DFT results

* trigonal LiFeRuI6 in P312: r2SCAN+U+rVV10 conventional cell volume 280.9 Å³, number of atoms in the cell 9, volume per atom 31.21 Å³